DFT results

* anti-ReO3-type Na3N: rev-vdW-DF2 volume of the unit cell 107.0 Å³, number of formula units Z 1
* ZrGe (Fm-3m): DFT (PBE) volume of the unit cell (Z = 4) 164.4 Å³
* InKCs2Cl6 (R-3): PET-OMAD-S+D3(BJ) (machine-learned potential) volume of the unit cell (hexagonal axes, 30 atoms) 916.6 Å³, volume per atom 30.55 Å³
* Cu2CaO2 (I41/amd): DFT (r2SCAN) volume of the unit cell (Z = 4) 261.2 Å³
* Bi2InSe4I (R3m): r2SCAN+rVV10 volume of the unit cell (hexagonal axes) 715.9 Å³, number of formula units Z 3, volume per atom 29.83 Å³
* AuPt9Ni2 (P4/mmm): DFT (r2SCAN) volume of the unit cell (12 atoms) 177.6 Å³, volume per atom 14.80 Å³
* AlIn3HgMg5 (R3m): DFT (PBE) volume of the unit cell (hexagonal axes) 675.3 Å³, number of formula units Z 3
* AgNi (P-6m2): EAM (force field) volume of the unit cell (Z = 1) 29.08 Å³